Calculated properties

crystal & symmetry & case & functional & result \\
\hline
ScCu6Ga4 & P-6m2, hexagonal & - & DFT-r2SCAN & width of hyperbolic range 0.00 eV; mean interband ε2 from 800 to 2500 nm 43 \\
Nb3Fe8Zn & P3m1, trigonal & double counting: fixed, bands: pbesol, kelvin: 600 & PBEsol+DMFT at 600 K with a fixed double counting & magnetic ions' share of the states at the poorer edge of the gap by DMFT, taken as 0 if there is no gap or a wide band sets it 0.00 % \\